Within r2SCAN meta-GGA, cubic InPdLi₂ (F4̄3m) is found to have a conventional cell volume of 258.3 Å³ and a number of formula units Z of 4.
tetragonal Ba₄P₂O (I4/mmm) was studied in r2SCAN+rVV10, where its unit cell volume equals 438.5 Å³ and its number of atoms in the cell equals 14.
Within DFT (PBEsol), B2 CdAg is found to have a unit cell volume of 36.20 Å³ and a number of formula units Z of 1.
Within r2SCAN+rVV10, orthorhombic SeO₂ (Cccm) is found to have a volume of the unit cell (Z = 32) of 1664 Å³.
trigonal Bi₂Cs₃Cl₉ (P321) was studied in DFT (PBEsol), where its unit cell volume (14 atoms) equals 472.8 Å³ and its volume per atom equals 33.77 Å³.
Li5PS4Cl2 (Amm2) was studied in r2SCAN+rVV10, where its volume of the conventional unit cell equals 437.5 Å³ and its number of atoms in the cell equals 24.
zinc-blende InSb (F4̄3m) was studied in DFT (PBEsol), where its volume of the conventional unit cell (Z = 4) equals 274.3 Å³.
Within r2SCAN+rVV10, monoclinic ZrRh₂S₅ (C2/m) is found to have a cell volume (Z = 4) of 558.1 Å³.
Within r2SCAN meta-GGA, orthorhombic Cr₂SiB₂ (Cmmm) is found to have a unit cell volume of 87.50 Å³ and a number of formula units Z of 2.
Within PET-OMat-S (machine-learned potential), Au3Mg4 (I4/mmm) is found to have a unit cell volume (Z = 2) of 265.0 Å³.
rhombohedral Au₃Cs₃As₂ (R3̄m) was studied in r2SCAN meta-GGA, where its cell volume V (hexagonal axes, 24 atoms) equals 812.6 Å³.
monoclinic CoFe (C2/m) was studied in r2SCAN meta-GGA, where its conventional cell volume equals 136.4 Å³ and its number of formula units Z equals 6.
Within rev-vdW-DF2, NbS2 (P63mc) is found to have a unit cell volume of 115.7 Å³, a number of atoms in the cell of 6 and a volume per atom of 19.28 Å³.
orthorhombic PtK₂As₂ (Cmcm) was studied in r2SCAN meta-GGA, where its volume of the unit cell equals 562.6 Å³ and its number of atoms in the cell equals 20.
Within optB86b-vdW, rhombohedral Pb₇Si₃ (R3m) is found to have a unit cell volume (hexagonal axes) of 1026 Å³ and a number of formula units Z of 3.
rhombohedral Fe₆Co (R3̄m) was studied in r2SCAN meta-GGA, where its cell volume (hexagonal axes) equals 208.5 Å³ and its number of atoms in the cell equals 21.